- tetragonal Ti₃FeIr₂ (P4/mmm, No. 123): r2SCAN meta-GGA logarithmic derivative of the magnetic moment with respect to volume 2.80, incompressibility K 205 GPa
- trigonal Ba₂Pd₄InGe (P3̄m1, No. 164): r2SCAN meta-GGA principal component of the electric field gradient at the barium site -14.8 ×10²¹ V/m², ηQ(Ba) 0.00, magnitude of e²qQ/h at the Ba site 84.6 MHz, highest NQR transition frequency for Ba 42.3 MHz, principal component of the electric field gradient at the indium site 16.5 ×10²¹ V/m², ηQ(In) 0.00